First-principles data

Cs3AsS4 [Pnma], As antisite on the S site, Wyckoff 8d, x = 0.17, y = 0.59, z = 0.96, optimal growth conditions for forming this defect by r2SCAN+rVV10 with HSE06 band edges => formation energy ΔE_f with the Fermi level at the center of the bandgap 1.39 eV
Cs3AgF5 [P4/mbm] by DFT-r2SCAN => distance to the convex hull 41 meV atom⁻¹, crystal binding energy relative to isolated atoms 3.44 eV/atom, mass density 4.75 g/cm³
Ca3Sn2S7 [Pbam] by r2SCAN+SOC => valence-band spin splitting 0.00 meV, linear-in-k valence-band spin-splitting parameter 0.00 eV Å, magnitude of the conduction-band spin splitting 0.00 meV, conduction-band spin-splitting constant α 0.00 eV Å
NiAu4Cu2 [I4/mmm], Cd-for-Au substitution, 6.25% Cd substitution by SCAN+rVV10 => DOS near E_F (about ±0.4 eV) 0.449 states/eV per atom
C40 CrSi2 [P6_222], electron carriers by r2SCAN+SOC (remark: The undoped crystal's own electrons and holes change the coefficient by 10 μV/K or more up to 10¹⁹ per cm³ at 600 K and up to 10²⁰ at 900 K, and the second set's often at heavier doping and lower temperature too. Those values, of which some even have their sign reversed, hang on the gap, and on giving electrons and holes the same relaxation time. HSE06 gives these bands a gap of 1.37 eV) => (PF/τ)_max (300 K) 11 ×10¹⁰ W/(m K² s), (PF/τ)_max (600 K) 30 ×10¹⁰ W/(m K² s), (PF/τ)_max (900 K) 47 ×10¹⁰ W/(m K² s)
AlRh2NiC [P4/mmm] by DFT-PBEsol => lowest Γ-point phonon frequency excluding acoustic modes (imaginary reported as negative) 73.41 1/cm
Y4ScS5 [I4/mmm] by DFT-r2SCAN => CIE 1976 lightness 88, colour parameter a* -4, CIELAB b* 31, C*_ab 31
HgCdTe2 [P-4m2], Te vacancy, in the growth that favours it most by r2SCAN+rVV10 with HSE06 band edges (remark: further charges may be stable) => formation energy (charge +2, Fermi level at VBM) 0.72 eV, formation energy (charge 0, Fermi level at VBM) 1.40 eV
CrRh4CuAl2 [P4/mmm] by PBEsol+DMFT => largest local d moment surviving at long times in the paramagnet 2.883 Bohr magnetons, largest unscreened (instantaneous) d-shell local moment 3.235 Bohr magnetons
quartz (SiO2) [P3_221], Ga-Sn pair (Ga(Si)–Sn(Si)) by PBE0 (remark: some electrons of Ga_Si–Sn_Si(-2) may be the host's own) => binding energy E_b for (Ga(Si)–Sn(Si))^-2 from Ga(Si)^-1 + Sn(Si)^-1 (positive means attraction) -1.02 eV
YZnSbO [P4/nmm], T = 600 K by DFT-r2SCAN => median v_g (heat carriers, highest-κ direction) 1.9 km s⁻¹, median τ_ph (heat carriers, highest-κ direction) 0.92 ps
AuGaTe2 [Ibam], temperature: 600, bands: hse06, carriers: electrons, doping: 19 by perturbation theory (r2SCAN) => optical dielectric constant (AMSET input) 9.4
HfZrAs2Te2 [Imm2] by DFT-r2SCAN => worst-axis ρ_0λ 168 ×10⁻¹⁶ Ω m²
RbKBeBr4 [P2_1/m] by r2SCAN+rVV10 => volume 30.5 Å^3/atom
Sr2ZrO4 [Pbam], N-for-O substitution, on the 4g position, fractional coordinates 0.21, 0.05, 0 by r2SCAN with HSE06 band edges (remark: further charges may be stable) => full width at half maximum of the emission band at 300 K for electron capture at charge 0 0.70 eV
AgAuZn14 [Amm2] by DFT-r2SCAN => electric field gradient V_zz at Ag -3.74 ×10²¹ V/m², electric field gradient asymmetry η at the silver nucleus 0.36